Calculated properties

Crystal  Symmetry  Method  Remark  Result  measured
amorphous B50Si50 oxynitride with 8% N  -  r2SCAN+rVV10  a learned potential made the glass  phonon contribution to the entropy at 300 K 1.62 k_B per atom; ZPVE 117 meV/atom  -
U2SbN2  I4/mmm  DFT (r2SCAN)  -  energy above the convex hull 0.0 meV/atom; energy of cohesion 6.10 eV per atom; electronic DOS g(E_F) 0.47 per eV per atom; unrenormalised electronic heat capacity coefficient 5.50 mJ/(mol K²); theoretical density 11.04 g cm⁻³; formation enthalpy with spin-orbit coupling -1.544 eV per atom  density 11.116 g/cm³ ((Na0.25Bi0.75)2O2Cl type, X-ray density)
BaMgNa2O8P2  P-3  DFT (r2SCAN)  -  constant-volume heat capacity at 50 K 45 J/(mol K); constant-volume heat capacity at 100 K 118 J/(mol K); constant-volume heat capacity at 200 K 202 J/(mol K); constant-volume heat capacity at 298 K 246 J/(mol K); constant-volume heat capacity at 600 K 309 J/(mol K); constant-volume heat capacity at 1000 K 333 J/(mol K)  -
LaO4Ta  P2/c  DFT (r2SCAN)  -  constant-volume heat capacity at 50 K 21.0 J/(mol K); constant-volume heat capacity at 100 K 52.8 J/(mol K); constant-volume heat capacity at 200 K 94.8 J/(mol K); constant-volume heat capacity at 298 K 116.4 J/(mol K); constant-volume heat capacity at 600 K 139.2 J/(mol K); constant-volume heat capacity at 1000 K 145.8 J/(mol K)  -
AsSe4Y5  Immm  DFT (r2SCAN)  -  energy above the convex hull 7 meV/atom; energy of cohesion 5.36 eV per atom; electronic DOS g(E_F) 0.45 per eV per atom; unrenormalised electronic heat capacity coefficient 10.7 mJ/(mol K²); theoretical density 5.77 g cm⁻³  -
Sc2CuGa  Fm-3m  DFT (r2SCAN)  -  energy above the convex hull 2 meV/atom; energy of cohesion 4.19 eV per atom; electronic DOS g(E_F) 0.53 per eV per atom; unrenormalised electronic heat capacity coefficient 5.00 mJ/(mol K²); theoretical density 5.18 g cm⁻³  -
CePb2Rb3S6  C2/m  r2SCAN+rVV10  -  energy above the convex hull 32 meV/atom; energy of cohesion 3.92 eV per atom; electronic DOS g(E_F) 0.55 per eV per atom; unrenormalised electronic heat capacity coefficient 15.6 mJ/(mol K²); theoretical density 4.82 g cm⁻³; formation enthalpy with spin-orbit coupling -1.256 eV per atom  -
HfNiScSi2  C2/m  DFT (r2SCAN)  -  energy above the convex hull 0.0 meV/atom; energy of cohesion 5.78 eV per atom; electronic DOS g(E_F) 0.40 per eV per atom; unrenormalised electronic heat capacity coefficient 4.70 mJ/(mol K²); theoretical density 7.17 g cm⁻³; formation enthalpy with spin-orbit coupling -0.905 eV per atom  -
AcAu2Br8  I422  r2SCAN+rVV10  -  energy above the convex hull 65 meV/atom; energy of cohesion 3.03 eV per atom; electronic DOS g(E_F) 0.39 per eV per atom; unrenormalised electronic heat capacity coefficient 10.1 mJ/(mol K²); theoretical density 6.05 g cm⁻³; formation enthalpy with spin-orbit coupling -0.905 eV per atom  -
Ni2W(CN)8  I4/mcm  DFT (r2SCAN)  -  constant-volume heat capacity at 50 K 48 J/(mol K); constant-volume heat capacity at 100 K 122 J/(mol K); constant-volume heat capacity at 200 K 249 J/(mol K); constant-volume heat capacity at 298 K 317 J/(mol K); constant-volume heat capacity at 600 K 390 J/(mol K); constant-volume heat capacity at 1000 K 428 J/(mol K)  -
LaAu5In  I-4m2  DFT (r2SCAN)  -  energy above the convex hull 0.0 meV/atom; energy of cohesion 3.92 eV per atom; electronic DOS g(E_F) 0.44 per eV per atom; unrenormalised electronic heat capacity coefficient 7.35 mJ/(mol K²); theoretical density 14.28 g cm⁻³; formation enthalpy with spin-orbit coupling -0.578 eV per atom  -
Al3CoHf2  P63/mmc  DFT (r2SCAN)  -  energy above the convex hull 0.0 meV/atom; energy of cohesion 5.23 eV per atom; electronic DOS g(E_F) 0.50 per eV per atom; unrenormalised electronic heat capacity coefficient 7.02 mJ/(mol K²); theoretical density 8.53 g cm⁻³; formation enthalpy with spin-orbit coupling -0.524 eV per atom  -